Simulation summary

PBEsol predicts that MgGeTeO6 (P312) has a conventional cell volume (Z = 1) of 98.01 Å³ and a volume per atom of 10.89 Å³.
r2SCAN predicts that HfPdO4 (Pca21) has a unit-cell volume of 271.4 Å³ and a number of formula units Z of 4.